C₄O₂N₁₀ in P2₁/c, no. 14 | r2SCAN+rVV10 | unit-cell volume (32 atoms): 411.5 Å³
TiTa₂Ge₂ in P4/mbm, no. 127 | PET-MAD-S 1.6 (machine-learned potential) | unit cell volume: 162.3 Å³ | number of formula units Z: 2
Rb₂AuMnCl₆ in P3̄m1, no. 164 | MACE-MPA-0 (machine-learned potential) | cell volume V (Z = 1): 287.3 Å³
Al₅N₄As in I4̄m2, no. 119 | HSE12s | unit cell volume (Z = 2): 242.3 Å³
Hg(OH)F in P212121 | r2SCAN | volume of the conventional unit cell (16 atoms): 204.3 Å³ | volume per atom: 12.77 Å³
Rb₂Cr₄O₇ in P2₁/m, no. 11 | r2SCAN | unit cell volume: 313.3 Å³ | number of formula units Z: 2
Zr₄C₃N in Pm3̄m, no. 221 | PBEsol | unit cell volume (Z = 1): 100.1 Å³ | volume per atom: 12.51 Å³
NaSnP in R3m, no. 160 | HSE06+D3 | unit cell volume (hexagonal axes): 218.2 Å³ | number of atoms in the cell: 9
TiMo₄In in F4̄3m, no. 216 | r2SCAN | cell volume V (24 atoms): 411.7 Å³
MgTi in R3̄m, no. 166 | PET-OMat-S (machine-learned potential) | conventional cell volume (hexagonal axes, 6 atoms): 114.8 Å³ | volume per atom: 19.13 Å³
Sr3Ni2O5 in Immm | PBEsol | unit cell volume: 267.6 Å³ | number of atoms in the cell: 20
HfCoGe in Pnma, no. 62 | r2SCAN | cell volume (Z = 4): 178.5 Å³
CaIn2O4 in Fd-3m | PBEsol | unit-cell volume (56 atoms): 795.8 Å³
FeGa2S4 in P-42m | PBEsol (remark: not the ground state) | volume of the unit cell (Z = 1): 140.9 Å³
full-Heusler MnNi₂Al | r2SCAN | volume of the conventional unit cell: 191.6 Å³ | number of atoms in the cell: 16 | volume per atom: 11.97 Å³
B3 BeTe | SevenNet-0 (machine-learned potential) | cell volume V: 182.0 Å³ | number of formula units Z: 4
Y₄Zr₄O₅N₄I₆ in P4̄m2, no. 115 | r2SCAN+rVV10 | unit cell volume: 517.7 Å³ | number of atoms in the cell: 23
Ni₂Pt in Cm, no. 8 | r2SCAN | volume of the unit cell: 150.1 Å³ | number of atoms in the cell: 12
W₂RuCuAl₈ in P312, no. 149 | MACE-MPA-0 (machine-learned potential) | cell volume V: 178.0 Å³ | number of formula units Z: 1
Tl₂InAlTe₄ in I4̄2m, no. 121 | r2SCAN+rVV10 | unit cell volume: 511.2 Å³ | number of formula units Z: 2
TaPd3Pt4 in I4/mmm | r2SCAN | cell volume V: 245.1 Å³ | number of atoms in the cell: 16
Sc4InN5 in R-3m | PBEsol | unit-cell volume (hexagonal axes): 344.1 Å³ | number of formula units Z: 3
Pb2ZrSnO6 in Fm-3m | PBEsol | unit-cell volume (Z = 4): 554.1 Å³
TiCoNi₂Sb₄ in P2/m, no. 10 | r2SCAN+rVV10 | unit cell volume (Z = 1): 144.8 Å³ | volume per atom: 18.10 Å³
BaCdLa2O5 in Immm | r2SCAN+D3(BJ)-ATM | unit cell volume: 304.4 Å³ | number of atoms in the cell: 18 | volume per atom: 16.91 Å³
ScAlN₂ in P3m1, no. 156 | r2SCAN | cell volume: 45.12 Å³ | number of formula units Z: 1 | volume per atom: 11.28 Å³
MgZn(OH)₄ in P3̄m1, no. 164 | r2SCAN+rVV10 | volume of the conventional unit cell: 78.50 Å³ | number of formula units Z: 1
Bi4As2S3 in C2/m | r2SCAN+rVV10 | conventional cell volume (36 atoms): 985.0 Å³
C₁₂H₁₀Br₄ in P1̄, no. 2 | r2SCAN+rVV10 | cell volume V: 630.8 Å³ | number of atoms in the cell: 52 | volume per atom: 12.13 Å³
NbPtSSe₃ in P3m1, no. 156 | HSE06+D3(BJ) | volume of the conventional unit cell: 118.7 Å³ | number of atoms in the cell: 6 | volume per atom: 19.78 Å³
Cs₂ZnPdF₆ in Fm3̄m, no. 225 | r2SCAN | volume of the unit cell: 634.8 Å³ | number of atoms in the cell: 40
ZnAl6As4Se4 in P-421m | r2SCAN+rVV10 | unit-cell volume (Z = 2): 696.9 Å³